DFT results

Formula, Symmetry, Method, Result
C10H16Cl3N5Os, No. 15, r²SCAN+rVV10, nearest neighbours (N–H) 1.01 Å; nearest neighbours (C–H) 1.08 Å; nearest neighbours (C–N) 1.34 Å; nearest neighbours (Os–N) 1.64 Å; nearest neighbours (Os–Cl) 2.37 Å
La3MnN5, I4/mcm, r2SCAN meta-GGA, nearest neighbours (Mn–N) 1.72 Å; nearest neighbours (La–N) 2.50 Å
Th2OsI2, No. 166, r²SCAN+rVV10, nearest neighbours (Th–Os) 2.85 Å; nearest neighbours (Th–I) 3.34 Å
Rb2TcF7, No. 59, r2SCAN meta-GGA, nearest neighbours (Tc–F) 1.93 Å; nearest neighbours (Rb–F) 2.83 Å
MgNbB4, No. 191, r2SCAN meta-GGA, nearest neighbours (B–B) 1.76 Å; nearest neighbours (Nb–B) 2.46 Å; nearest neighbours (Mg–B) 2.52 Å
La3NiPt2ZnSn2, No. 38, r2SCAN meta-GGA, nearest neighbours (Ni–Sn) 2.69 Å; nearest neighbours (Ni–Zn) 2.71 Å; nearest neighbours (Pt–Zn) 2.95 Å; nearest neighbours (La–Pt) 3.04 Å
C11H11Br2NO5, No. 2, r²SCAN+rVV10, nearest neighbours (C–Br) 1.87 Å
Zr2AsS2, No. 166, r²SCAN+rVV10, nearest neighbours (Zr–S) 2.57 Å; nearest neighbours (Zr–As) 2.72 Å